Compound  Space group  Theory  Remark  Result
TiAgPtAl  I-4m2, #119  PBEsol  -  unit cell volume 123.1 Å³; number of atoms in the cell 8
SnPb3Te4  Pm-3m, #221  WC  -  volume of the conventional unit cell (8 atoms) 266.5 Å³
YNiAl  P-62m  LDA  -  unit cell volume (Z = 3) 153.3 Å³; volume per atom 17.03 Å³
LaPdPb2Si  I4mm, #107  LDA  -  volume of the conventional unit cell (10 atoms) 233.3 Å³; volume per atom 23.33 Å³
TaTi3Mo2Pt2  I4mm, #107  r2SCAN  -  volume of the conventional unit cell 254.1 Å³; number of atoms in the cell 16
K2Cr2USe6  C2/m, #12  r2SCAN+rVV10  -  cell volume V 588.1 Å³; number of atoms in the cell 22
Sc2CoAlO6  R3, #146  PBEsol  -  unit cell volume (hexagonal axes) 290.4 Å³; number of formula units Z 3
SrCu2Al3  Cmcm, #63  r2SCAN  -  unit cell volume 439.0 Å³; number of formula units Z 4
Ba2Cu2O3  P-1, #2  PBEsol  -  unit-cell volume 143.4 Å³; number of formula units Z 1; volume per atom 20.49 Å³
RbLaZnTe3  Cmcm, #63  r2SCAN  -  conventional cell volume 904.3 Å³; number of atoms in the cell 24
B2 LaMg  -  LAK  -  unit cell volume (2 atoms) 65.94 Å³
Ge  Ia-3, #206  PET-MAD-S 1.6 (machine-learned potential)  -  unit cell volume (16 atoms) 339.2 Å³
ZnB2O4  I-4  r2SCAN  -  conventional cell volume (14 atoms) 116.1 Å³
ordered Ba0.5Sr0.5Mg2  F-43m, #216  WC  -  volume of the unit cell 755.5 Å³; number of atoms in the cell 24
ordered In0.5Ga0.5Sb  P3m1, #156  PBE  -  unit-cell volume (4 atoms) 133.0 Å³
ordered Zr0.5Ti2.5Sn  Pmm2, #25  PBEsol  -  unit-cell volume 145.4 Å³; number of atoms in the cell 8; volume per atom 18.17 Å³
YbIn2Sb2  P-3m1, #164  HSE06  -  volume of the unit cell 157.8 Å³; number of atoms in the cell 5
zincblende ZnTe  -  LDA  -  cell volume 216.6 Å³; number of atoms in the cell 8
HfTiTa2Ge2  I4mm, #107  GAM  -  unit cell volume 212.0 Å³; number of formula units Z 2
AuZnGa2  P21/m  r2SCAN  -  cell volume V 139.0 Å³; number of formula units Z 2
Na2CdSiSe2S2  C2, #5  HSEsol  -  volume of the unit cell 349.4 Å³; number of atoms in the cell 16
Na5Pr4Ge4O16F  I-4, #82  r2SCAN  -  cell volume V 840.0 Å³; number of formula units Z 2; volume per atom 14.00 Å³
KTlCu2Cl4  I222, #23  PBEsol  -  unit-cell volume (Z = 2) 413.0 Å³
Mg24Zn7TiS32  Pm-3m, #221  PBEsol  -  unit cell volume 1092 Å³; number of atoms in the cell 64
Sr2MgCrN4  Pmmn, #59  r2SCAN  -  cell volume V 240.0 Å³; number of atoms in the cell 16
Ni2Mo3O8  P63mc  r2SCAN+U  -  unit-cell volume (Z = 2) 283.9 Å³
TlSnSbBr6  P312, #149  HSE06  -  unit cell volume 354.1 Å³; number of atoms in the cell 9; volume per atom 39.34 Å³
YTlSe2  R-3m  r2SCAN  -  volume of the conventional unit cell (hexagonal axes, Z = 3) 349.7 Å³
Ba3PtZn2  Pnma, #62  r2SCAN  -  volume of the conventional unit cell 840.2 Å³; number of atoms in the cell 24
AuMnO2  C2/m, #12  PBEsol  not the ground state  unit cell volume (8 atoms) 97.93 Å³
TaWMo2P4  Pmm2, #25  PET-MAD-S 1.6 (machine-learned potential)  -  unit cell volume 118.2 Å³; number of atoms in the cell 8; volume per atom 14.77 Å³
Zr2Nb2B3  C2/m  HSE06  -  conventional cell volume 209.7 Å³; number of formula units Z 2; volume per atom 14.98 Å³